We ran r²SCAN on Ba₂LuZrO₆ in C2/m and found that its unit cell volume (20 atoms) is 307.3 Å³. We ran r²SCAN on MgAl₄S₇ in Pmn2₁ and found that its unit cell volume is 571.4 Å³, its number of atoms in the cell is 24 and its volume per atom is 23.81 Å³.